compound  symmetry  method  result
hcp Ag  P63/mmc  GGA-PBEsol  volume of the unit cell 33.29 Å³; number of atoms in the cell 2
L12 Cu3Pd  -  PET-OMat-S (machine-learned potential)  unit cell volume 51.07 Å³; number of atoms in the cell 4